Calculated properties

Au5 F8 In1 (R-3m) | r²SCAN | formation energy per atom -0.98 eV per atom
Ba1 Gd1 Li1 O3 (Cmcm) | r²SCAN | elastic stiffness C11 213 GPa | elastic stiffness C12 50.7 GPa | elastic stiffness C13 59.4 GPa | elastic stiffness C22 142 GPa | elastic stiffness C23 55.3 GPa | elastic stiffness C33 181 GPa